First-principles data

Q: What does r2SCAN+U give for Mg3Mo2O6 [C2/m]?
A: The ρ is 5.10 g/cm³ and the energy relative to competing phases is 39 meV/atom.

Task: estimate the DFT (LDA) result for tetragonal CsCu₂F₆Rb [I422, No. 97] (pressure: 6 GPa) (remark: doubtful).
Answer: volume 12 Å3/atom

Q: What does DFT-HSE06 give for arsenic incorporated on the tungsten sublattice in 2H-tungsten diselenide [P6₃/mmc, No. 194] (remark: further charges may be stable)?
A: The (0/-) defect level above the top of the valence band is 0.56 eV and the (0/-) defect level below the bottom of the conduction band is 0.96 eV.

Task: estimate the DFT-r2SCAN result for BaAgGe [P-6m2].
Answer: D(E) averaged from about 0.2 eV below to about 0.2 eV above EF 0.869 states/eV per atom, average band velocity magnitude at EF 3.389 10⁵ m/s, direction-averaged Drude plasma frequency 4.030 eV, in-plane Drude plasma frequency 4.789 eV, Drude plasma energy ħω_p along the c axis 1.689 eV and directionally averaged resistivity–mean free path product 17.30 10⁻¹⁶ Ω m²

Q: What does DFT-r2SCAN give for orthorhombic Pd₁₄RhZn [Amm2, No. 38]?
A: The volume magnetization μ0M is 0.30 T and the DOS spin polarization at EF is -58 %.

Task: estimate the r2SCAN+rVV10 result for a tetragonal Ag₂SnZn(001) slab [P4/mmm, No. 123].
Answer: E_surf 0.5 J/m^2

Q: What does DFT-r2SCAN give for orthorhombic In₃MgRhY [Pmma, No. 51]?
A: The interband ε2 at 0.5 eV is 25, the interband ε2 at 0.75 eV is 23, the interband ε2 at 1 eV is 16, the interband ε2 at 1.25 eV is 29, the interband ε2 at 1.5 eV is 32 and the interband ε2 at 2 eV is 30.

Q: What does r2SCAN + spin-orbit coupling give for p-type carriers in orthorhombic vanadium(V) oxide [Cmcm, No. 63] (remark: The holes are so heavy that they may hop rather than move in bands, which the calculation assumes)?
A: The 300 K Seebeck coefficient when doped to 1e+18 carriers per cubic centimeter is 811 uV/K, the 300 K Seebeck coefficient when doped to 1e+19 carriers per cubic centimeter is 613 uV/K, the 300 K Seebeck coefficient when doped to 1e+20 carriers per cubic centimeter is 414 uV/K and the 300 K Seebeck coefficient when doped to 1e+21 carriers per cubic centimeter is 216 uV/K.

Q: What does DFT-r2SCAN give for Y2CoRuSi2 [P-4m2]?
A: The 4d-projected electron count per Y site in the occupied bands is 2.1, the barycentre of the filled part of the Y 4d band referenced to the Fermi energy is -2.14 eV, the 3d-projected electron count per Co site in the occupied bands is 8.0, the barycentre of the filled part of the Co 3d band referenced to the Fermi energy is -1.71 eV, the 4d-projected electron count per Ru site in the occupied bands is 7.5 and the barycentre of the filled part of the Ru 4d band referenced to the Fermi energy is -2.85 eV.

Q: What does r2SCAN+rVV10 give for orthorhombic GeOsS [Pmn2₁, No. 31]?
A: The bulk modulus is 182 GPa.

Q: What does DFT-r2SCAN give for orthorhombic CaGa₆Sc₂ [Immm, No. 71]?
A: The interband ε2 at 0.5 eV is 9.0, the interband ε2 at 0.75 eV is 13, the interband ε2 at 1 eV is 13, the interband ε2 at 1.25 eV is 22, the interband ε2 at 1.5 eV is 21 and the interband ε2 at 2 eV is 29.

Task: estimate the HISS result for triclinic AgBrCl₃Ga [P1, No. 1] (ε_[100] = -1%, uniaxial).
Answer: lowest zone-center optical phonon frequency (negative if imaginary) 24.05 1/cm